Computed values

| compound | space group | case | method | remark | result |
|---|---|---|---|---|---|
| Be₂GeSiP₄ | I4̄, No. 82 | V_Be defect, Wyckoff site 2c, atomic coordinates 0, 0.5, 0.25 | r²SCAN with HSE06 band edges | further charges may be stable | unpaired electrons (charge +2) 0.00; unpaired electrons (charge -1) 1; unpaired electrons (charge -2) 0.00 |
| chalcopyrite BeSnP₂ | - | V_Sn defect | r²SCAN with HSE06 band edges | further charges may be stable | unpaired electrons (charge +2) 0.00; unpaired electrons (charge +1) 1; unpaired electrons (charge 0) 0.00 |